Simulation summary

Calculations on GeO$_{6}$Tc$_{2}$ (space group P-31m) with HSE yield a magnetization M of 0.00 Bohr magnetons per atom.
With r2SCAN+U, scaled to measurement, we obtain for Ca$_{5}$Ge$_{3}$O$_{11}$ (space group P-1) an E$_{em}$(Mn²⁺) from r²SCAN+U of 1.95 eV.
Calculations on UO3 (space group P212121) with HSE yield a Heyd–Scuseria–Ernzerhof (HSE06) bulk modulus B of 89 GPa, a shear modulus calculated with the HSE06 hybrid functional of 44 GPa and a Young's modulus calculated with HSE06 of 114 GPa.
With r2SCAN+U, we obtain for murdochite-type Ni6MnO8 (space group Fm-3m) (remark: the magnetic order is undecided) a magnetization M of 0.20 Bohr magnetons per atom.